Formula  Symmetry  Case  Functional  Room-temperature width of the acceptor's emission band [eV]
GaTeI  No. 62  Zn dopant on a Ga site  r2SCAN+rVV10  0.36